Calculated properties

formula & symmetry & theory & result \\
\hline
PbSn2O4 & P42/mbc, No. 135 & r²SCAN & unit-cell volume (Z = 4) 502.2 Å³ \\
CdI2-type hafnium(IV) sulfide & - & optB88-vdW & unit-cell volume 66.98 Å³; number of atoms in the cell 3; volume per atom 22.33 Å³ \\
Ru3Mn2Si3 & Pbam, No. 55 & GGA-PBE & unit-cell volume 205.1 Å³; number of atoms in the cell 16 \\
TiZr5N6 & P-3m1, No. 164 & r²SCAN & unit-cell volume (12 atoms) 139.7 Å³ \\